{"formula": "HgGaSbTe", "sg": "I212121", "xc": "HSEsol", "volume of the unit cell (Z = 4) [Å³]": 496.0}
{"formula": "NbW2", "sg": "#164", "xc": "PET-OMat-S (machine-learned potential)", "conventional cell volume (3 atoms) [Å³]": 50.28, "volume per atom [Å³]": 16.76}
{"formula": "LaPt2As2", "sg": "#139", "xc": "r²SCAN", "conventional cell volume (Z = 2) [Å³]": 202.4}
{"formula": "Sc2As", "sg": "#139", "xc": "r²SCAN", "conventional cell volume (Z = 4) [Å³]": 239.4}
{"formula": "PrCu4Ga8", "sg": "I4/mmm", "xc": "r²SCAN", "cell volume [Å³]": 405.9, "number of atoms in the cell": 26, "volume per atom [Å³]": 15.61}
{"formula": "KNa2ErI6", "sg": "C2", "xc": "r2SCAN+rVV10", "cell volume [Å³]": 786.0, "number of atoms in the cell": 20}
{"formula": "K2TlBr3", "sg": "Immm", "xc": "MACE-MPA-0 (machine-learned potential)", "unit-cell volume (Z = 2) [Å³]": 457.5}
{"formula": "Nb2Pd2GeSi", "sg": "#26", "xc": "HSEsol", "volume of the conventional unit cell [Å³]": 180.0, "number of formula units Z": 2, "volume per atom [Å³]": 15.00}